crystal, space group, method, remark, result
SrRhSn4, Cmcm, r²SCAN, -, volume 25 Å³/atom
K2CaCdBi2, Ibam, HSE06, -, calculated minimum vertical gap between the valence and conduction bands 0.97 eV; calculated SOC-corrected band gap 0.53 eV; calculated direct band gap with SOC 0.53 eV
trigonal F₆GeIr, P3, MS-B86bl, doubtful: it includes the strain energy of another functional's geometry, ΔE vs. R3̄ order -81.14 meV atom⁻¹
rhombohedral F₆LaRh, R3̄, PBEsol, -, "lowest zone-center optical phonon frequency (negative if imaginary) 73.89 cm^-1; direction-averaged optical dielectric constant 2.690; n_avg (long-wavelength limit, mean over directions) 1.640"